First-principles data

formula, space group, functional, currents spin polarisation towards the majority [%]
Co20Mn3B6, #225, PBEsol, 43